First-principles data

Crystal & Symmetry & Theory & Result \\
\hline
Ti$_{4}$Fe$_{3}$Co & Pmmm, orthorhombic & r²SCAN & interband ε2 (3 eV) 25; interband ε2 (5 eV) 11 \\
Ca3Ru4Sn4 & I-43m & r²SCAN & interband ε2 (0.5 eV) 66; interband ε2 (0.75 eV) 32; interband ε2 (1 eV) 31; interband ε2 (1.25 eV) 21; interband ε2 (1.5 eV) 16; interband ε2 (2 eV) 13 \\
LaMg$_{3}$Ru & P2$_{1}$/m, monoclinic & r²SCAN & interband ε2 (3 eV) 12; interband ε2 (5 eV) 4.9 \\
BaAu$_{3}$Al & Immm, orthorhombic & r²SCAN & interband ε2 (0.5 eV) 49; interband ε2 (0.75 eV) 42; interband ε2 (1 eV) 32; interband ε2 (1.25 eV) 24; interband ε2 (1.5 eV) 19; interband ε2 (2 eV) 12 \\
BaPd$_{2}$InSn & P4/nmm, tetragonal & r²SCAN & interband ε2 (3 eV) 6.3; interband ε2 (5 eV) 5.5 \\
D03 FeCo$_{3}$ & - & r²SCAN & interband ε2 (3 eV) 17; interband ε2 (5 eV) 4.5 \\
Ba2Pt4AuSn3 & P-4m2 & r²SCAN & interband ε2 (3 eV) 8.0; interband ε2 (5 eV) 6.3 \\
SrZnGa & Imm2 & r²SCAN & interband ε2 (0.5 eV) 17; interband ε2 (0.75 eV) 27; interband ε2 (1 eV) 45; interband ε2 (1.25 eV) 26; interband ε2 (1.5 eV) 20; interband ε2 (2 eV) 27 \\
Ta$_{3}$MoZn$_{8}$ & P3m1, trigonal & r²SCAN & interband ε2 (3 eV) 15; interband ε2 (5 eV) 8.0 \\
LaPtGaAl$_{2}$ & I4mm, tetragonal & r²SCAN & interband ε2 (3 eV) 12; interband ε2 (5 eV) 8.6 \\
LaPtCu$_{2}$ & R3m, rhombohedral & r²SCAN & interband ε2 (3 eV) 10; interband ε2 (5 eV) 5.7 \\
Hf$_{2}$PdGa$_{2}$ & P4/mbm, tetragonal & r²SCAN & interband ε2 (3 eV) 14; interband ε2 (5 eV) 8.7 \\
Y$_{2}$PdPtIn$_{4}$ & Amm2, orthorhombic & r²SCAN & interband ε2 (3 eV) 12; interband ε2 (5 eV) 7.2 \\
La2YScP4 & P2/m & r²SCAN & interband ε2 (3 eV) 9.4; interband ε2 (5 eV) 8.1 \\
YNi$_{6}$Ge$_{4}$ & P$\bar{6}$m2, hexagonal & r²SCAN & interband ε2 (0.5 eV) 73; interband ε2 (0.75 eV) 46; interband ε2 (1 eV) 28; interband ε2 (1.25 eV) 23; interband ε2 (1.5 eV) 21; interband ε2 (2 eV) 19 \\
PdAuTe4 & C2/m & r2SCAN+rVV10 & interband ε2 (0.5 eV) 102; interband ε2 (0.75 eV) 99; interband ε2 (1 eV) 65; interband ε2 (1.25 eV) 45; interband ε2 (1.5 eV) 35; interband ε2 (2 eV) 17 \\
YZrTe$_{3}$ & C2/m, monoclinic & r2SCAN+rVV10 & interband ε2 (0.5 eV) 13; interband ε2 (0.75 eV) 4.0; interband ε2 (1 eV) 5.1; interband ε2 (1.25 eV) 3.5; interband ε2 (1.5 eV) 4.9; interband ε2 (2 eV) 10 \\
pašavaite (Pd$_{3}$Pb$_{2}$Te$_{2}$) & - & r²SCAN & interband ε2 (3 eV) 14; interband ε2 (5 eV) 6.3 \\
Hf$_{4}$GeC$_{2}$ & Cmcm, orthorhombic & r²SCAN & interband ε2 (0.5 eV) 44; interband ε2 (0.75 eV) 23; interband ε2 (1 eV) 21; interband ε2 (1.25 eV) 23; interband ε2 (1.5 eV) 18; interband ε2 (2 eV) 12 \\
MnVS$_{4}$ & P2/m, monoclinic & r2SCAN+rVV10 & interband ε2 (0.5 eV) 35; interband ε2 (0.75 eV) 16; interband ε2 (1 eV) 9.8; interband ε2 (1.25 eV) 9.9; interband ε2 (1.5 eV) 10; interband ε2 (2 eV) 10 \\
Th$_{4}$AmO$_{10}$ & I4/mmm, tetragonal & r²SCAN & interband ε2 (3 eV) 0.37; interband ε2 (5 eV) 1.6 \\
lutetium(III) hydride & P$\bar{3}$c1, trigonal & r²SCAN & interband ε2 (0.5 eV) 0.00; interband ε2 (0.75 eV) 0.00; interband ε2 (1 eV) 0.00; interband ε2 (1.25 eV) 0.01; interband ε2 (1.5 eV) 0.01; interband ε2 (2 eV) 1.3 \\
HfZr$_{2}$Au$_{6}$ & C2/m, monoclinic & r²SCAN & interband ε2 (3 eV) 14; interband ε2 (5 eV) 14 \\
Hf$_{3}$Pt$_{12}$Ga & P4/mmm, tetragonal & r²SCAN & interband ε2 (0.5 eV) 20; interband ε2 (0.75 eV) 20; interband ε2 (1 eV) 17; interband ε2 (1.25 eV) 19; interband ε2 (1.5 eV) 22; interband ε2 (2 eV) 40 \\
Ca$_{3}$La$_{5}$Se$_{8}$ & R$\bar{3}$m, rhombohedral & r2SCAN+rVV10 & interband ε2 (3 eV) 1.0; interband ε2 (5 eV) 7.4 \\
LaPd$_{2}$BiSb & P4/nmm, tetragonal & r²SCAN & interband ε2 (3 eV) 10; interband ε2 (5 eV) 8.1 \\
La$_{3}$Mg$_{3}$Pd$_{2}$Au & P$\bar{6}$2m, hexagonal & r²SCAN & interband ε2 (3 eV) 8.7; interband ε2 (5 eV) 5.2 \\
HfNi$_{2}$Pt & Cmcm, orthorhombic & r²SCAN & interband ε2 (0.5 eV) 24; interband ε2 (0.75 eV) 25; interband ε2 (1 eV) 27; interband ε2 (1.25 eV) 42; interband ε2 (1.5 eV) 40; interband ε2 (2 eV) 31 \\
Sr$_{2}$PdAu & P2$_{1}$/m, monoclinic & r²SCAN & interband ε2 (0.5 eV) 15; interband ε2 (0.75 eV) 13; interband ε2 (1 eV) 7.7; interband ε2 (1.25 eV) 11; interband ε2 (1.5 eV) 17; interband ε2 (2 eV) 13 \\
Sc$_{2}$TaRh$_{9}$ & P4/mmm, tetragonal & r²SCAN & interband ε2 (0.5 eV) 55; interband ε2 (0.75 eV) 43; interband ε2 (1 eV) 66; interband ε2 (1.25 eV) 64; interband ε2 (1.5 eV) 44; interband ε2 (2 eV) 23 \\
CaRu$_{2}$PN & Cmcm, orthorhombic & r²SCAN & interband ε2 (0.5 eV) 33; interband ε2 (0.75 eV) 39; interband ε2 (1 eV) 38; interband ε2 (1.25 eV) 28; interband ε2 (1.5 eV) 22; interband ε2 (2 eV) 22 \\
Ti$_{5}$CO$_{2}$N$_{2}$ & R$\bar{3}$m, rhombohedral & r²SCAN & interband ε2 (0.5 eV) 85; interband ε2 (0.75 eV) 28; interband ε2 (1 eV) 17; interband ε2 (1.25 eV) 25; interband ε2 (1.5 eV) 12; interband ε2 (2 eV) 5.2 \\